Computed values

crystal & symmetry & case & theory & core-level-to-VBM binding energy difference [eV] & chemical shift of the core level [eV] & initial-state contribution to the binding energy shift [eV] & core-hole screening contribution to the binding energy shift [eV] \\
\hline
Ba3WO6 & Fm-3m & O 1s core level, reference: IrO2, in space group 136 & r2SCAN & 527.58 & -2.42 & -3.72 & 1.30 \\